Calculated properties

## Mn2P (F-43m)
r2SCAN results
total magnetic moment: 1.00 μB per formula unit

## orthorhombic DyIn3O6 (#54)
r2SCAN results
remark: 4f moments left out
total magnetic moment: 0.00 μB per formula unit

## YHfZr<sub>2</sub>N<sub>4</sub> (R3m)
r2SCAN results
total magnetic moment: 0.00 μB per formula unit

## NaVWO6 (P-1)
r2SCAN results
total magnetic moment: 0.00 μB per formula unit

## MnCo6B3 (P63mc)
r2SCAN results
total magnetic moment: 11.18 μB per formula unit

## KAu<sub>8</sub>Ga<sub>14</sub> (P-3m1)
r²SCAN+rVV10 results
total magnetic moment: 0.00 μB per formula unit

## hexagonal ε-niobium nitride
r2SCAN results
total magnetic moment: 0.00 μB per formula unit

## LiIr (P-6m2)
r2SCAN results
total magnetic moment: 0.00 μB per formula unit